First-principles data

Task: estimate the MACE-MPA-0 (machine-learned potential) result for EuPb₃ [P4/mmm].
Answer: cell volume 122.4 Å³ and number of atoms in the cell 4

Q: What does rev-vdW-DF2 give for Ta₂MoS₄Te₂ [P3m1]?
A: The cell volume (Z = 1) is 195.3 Å³.

Task: estimate the PET-OMat-S (machine-learned potential) result for Ti₂GeSi₃ [C2].
Answer: cell volume V 175.8 Å³ and number of formula units Z 2

Q: What does r2SCAN give for Ga₅N₂As₂Sb [Cm]?
A: The unit cell volume (20 atoms) is 369.3 Å³.

Task: estimate the PET-OMAD-S (machine-learned potential) result for ordered Y₂NBr₁.₅Cl₁.₅ [Cm].
Answer: unit cell volume 580.0 Å³ and number of atoms in the cell 24

Q: What does PBEsol give for Ti₂PtGe₂ [P4/mbm]?
A: The conventional cell volume (10 atoms) is 154.3 Å³ and the volume per atom is 15.43 Å³.

Q: What does r2SCAN give for Hf3ZrRh2 [P4mm]?
A: The conventional cell volume is 112.4 Å³, the number of formula units Z is 1 and the volume per atom is 18.74 Å³.

Q: What does PBE give for In3Ga5P8 [P3m1]?
A: The cell volume V is 366.6 Å³ and the number of atoms in the cell is 16.

Q: What does r2SCAN+U give for CaMgTi2O6 [R3]?
A: The volume of the unit cell (hexagonal axes, 30 atoms) is 327.6 Å³.

Task: estimate the r2SCAN result for BaBeO₂ [Cmce].
Answer: unit cell volume 417.3 Å³, number of atoms in the cell 32 and volume per atom 13.04 Å³

Task: estimate the PBEsol result for InBiO₄ [C2/c].
Answer: unit cell volume 302.2 Å³, number of formula units Z 4 and volume per atom 12.59 Å³

Q: What does LDA give for GeSi7C8 [R3m]?
A: The volume of the unit cell (hexagonal axes) is 495.4 Å³ and the number of atoms in the cell is 48.

Q: What does EAM (force field) give for TaCu₃Al [Cmcm] (remark: doubtful: it relaxed to a cell whose proportions differ from the given one's by over 8%)?
A: The unit cell volume is 278.3 Å³ and the number of formula units Z is 4.

Task: estimate the r2SCAN result for Cd2SeS [P-4m2].
Answer: volume of the unit cell (4 atoms) 108.8 Å³

Task: estimate the r2SCAN0 result for Ba3Y2O6 [I4/mmm].
Answer: volume of the conventional unit cell (22 atoms) 405.9 Å³

Task: estimate the r2SCAN+rVV10 result for sulvanite-type copper tantalum telluride.
Answer: unit cell volume (8 atoms) 205.4 Å³

Task: estimate the rev-vdW-DF2 result for alpha-tin monoselenide [Pnma].
Answer: volume of the conventional unit cell 218.1 Å³ and number of atoms in the cell 8

Task: estimate the PET-OMAD-S (machine-learned potential) result for Cs₄Pt₂S₂TeSe [Cm].
Answer: unit-cell volume 620.2 Å³ and number of formula units Z 2

Q: What does PBEsol give for ZnMn₃Te₄ [R3m] (remark: not the ground state)?
A: The unit-cell volume (hexagonal axes) is 717.7 Å³ and the number of formula units Z is 3.

Q: What does r2SCAN+rVV10 give for BaAgBi2 [P4/nmm]?
A: The unit cell volume (Z = 2) is 256.1 Å³.

Q: What does PBE give for In4P2AsSb [P-42m]?
A: The cell volume V is 236.9 Å³, the number of formula units Z is 1 and the volume per atom is 29.62 Å³.

Task: estimate the HSEsol result for Ti₄Ni₂Si₃Ge [Amm2].
Answer: unit cell volume 271.2 Å³ and number of formula units Z 2

Task: estimate the r2SCAN+SOC result for YZr₂N₃ [I4/mmm].
Answer: unit-cell volume 153.6 Å³ and number of atoms in the cell 12

Task: estimate the PBE result for YScAlInN₄ [Cm].
Answer: unit-cell volume (Z = 2) 196.8 Å³ and volume per atom 12.30 Å³

Q: What does r2SCAN give for Pt2AuAl [P4/mmm]?
A: The volume of the conventional unit cell is 61.31 Å³ and the number of formula units Z is 1.

Q: What does HSE06 give for Ag₂GeS₃ [Imm2]?
A: The unit cell volume (12 atoms) is 269.4 Å³ and the volume per atom is 22.45 Å³.

Q: What does r2SCAN+U give for Ba₂UF₈ [I4/mmm]?
A: The conventional cell volume (Z = 2) is 444.8 Å³.

Q: What does r2SCAN give for NaZr₂AsTe₂ [R-3m]?
A: The unit-cell volume (hexagonal axes, Z = 3) is 454.9 Å³ and the volume per atom is 25.27 Å³.

Task: estimate the PBEsol result for Ca₂IrCuC [P4/mmm].
Answer: cell volume V 95.41 Å³, number of atoms in the cell 5 and volume per atom 19.08 Å³

Task: estimate the r2SCAN+rVV10 result for Cd₂ZnTe₂Se [Cmc2₁].
Answer: cell volume V 721.9 Å³ and number of formula units Z 4

Q: What does r2SCANh give for Ni5MnTi2O12 [P1]?
A: The volume of the conventional unit cell is 191.0 Å³ and the number of formula units Z is 1.

Task: estimate the MACE-MPA-0 (machine-learned potential) result for CoAg3 [Pm-3m].
Answer: cell volume 65.95 Å³ and number of formula units Z 1